compound & symmetry & functional & remark & result \\
\hline
SrAu2P4 & Fddd, #70 & HSE06 + spin-orbit coupling & - & intrinsic charge-carrier density (ni, 300 K) 4.8e+15 cm⁻³; intrinsic charge-carrier density (ni, 600 K) 1.1e+18 cm⁻³; intrinsic charge-carrier density (ni, 900 K) 8.6e+18 cm⁻³ \\
Rb4OBr2 & I4/mmm, #139 & r2SCAN + spin-orbit coupling & The undoped crystal's own electrons and holes change the coefficient by 10 μV/K or more up to 10¹⁹ per cm³ at 900 K, and the second set's often at heavier doping and lower temperature too. Those values hang on the gap, and on giving electrons and holes the same relaxation time. r2SCAN usually makes a gap too narrow. HSE06 gives these bands a gap of 1.70 eV & intrinsic charge-carrier density (ni, 600 K) 1.7e+16 cm⁻³; intrinsic charge-carrier density (ni, 900 K) 5.7e+17 cm⁻³ \\
AuAlTe & C2/m & HSE06 + spin-orbit coupling & - & intrinsic charge-carrier density (ni, 300 K) 2e+20 cm⁻³; intrinsic charge-carrier density (ni, 600 K) 2.2e+20 cm⁻³; intrinsic charge-carrier density (ni, 900 K) 2.6e+20 cm⁻³ \\
Sr3Zn2P4 & C2/m, #12 & r2SCAN + spin-orbit coupling & The undoped crystal's own electrons and holes change the coefficient by 10 μV/K or more up to 10²⁰ per cm³ at 300 K, up to 10²⁰ at 600 K and up to 10²⁰ at 900 K, and the second set's often at heavier doping and lower temperature too. Those values, of which some even have their sign reversed, hang on the overlap, and on giving electrons and holes the same relaxation time. r2SCAN can close a real gap. HSE06 gives these bands a gap of 0.26 eV & intrinsic charge-carrier density (ni, 300 K) 5.1e+19 cm⁻³; intrinsic charge-carrier density (ni, 600 K) 8.7e+19 cm⁻³; intrinsic charge-carrier density (ni, 900 K) 1.3e+20 cm⁻³ \\
BaZnBi2 & I4/mmm, #139 & r2SCAN + spin-orbit coupling & The undoped crystal's own electrons and holes change the coefficient by 10 μV/K or more up to 10²⁰ per cm³ at 300 K, up to 10²¹ at 600 K and up to 10²¹ at 900 K, and the second set's often at heavier doping and lower temperature too. Those values, of which some even have their sign reversed, hang on the overlap, and on giving electrons and holes the same relaxation time. r2SCAN can close a real gap. HSE06 gives these bands no gap & intrinsic charge-carrier density (ni, 300 K) 1.8e+20 cm⁻³; intrinsic charge-carrier density (ni, 600 K) 2.8e+20 cm⁻³; intrinsic charge-carrier density (ni, 900 K) 4.1e+20 cm⁻³ \\
Al3BC & P63/mmc, #194 & r2SCAN + spin-orbit coupling & The undoped crystal's own electrons and holes change the coefficient by 10 μV/K or more up to 10¹⁸ per cm³ at 600 K and up to 10¹⁹ at 900 K, and the second set's often at heavier doping and lower temperature too. Those values hang on the gap, and on giving electrons and holes the same relaxation time. r2SCAN usually makes a gap too narrow. HSE06 gives these bands a gap of 0.99 eV & intrinsic charge-carrier density (ni, 600 K) 7.8e+16 cm⁻³; intrinsic charge-carrier density (ni, 900 K) 1.4e+18 cm⁻³ \\
KHgF3 & Pm-3m & r2SCAN + spin-orbit coupling & The undoped crystal's own electrons and holes change the coefficient by 10 μV/K or more up to 10¹⁸ per cm³ at 900 K, and the second set's often at heavier doping and lower temperature too. Those values hang on the gap, and on giving electrons and holes the same relaxation time. r2SCAN usually makes a gap too narrow. HSE06 gives these bands a gap of 2.16 eV & intrinsic charge-carrier density (ni, 600 K) 1e+16 cm⁻³; intrinsic charge-carrier density (ni, 900 K) 3.8e+17 cm⁻³ \\
BaAgScS3 & P21/m, #11 & HSE06 + spin-orbit coupling & - & intrinsic charge-carrier density (ni, 900 K) 2.7e+15 cm⁻³ \\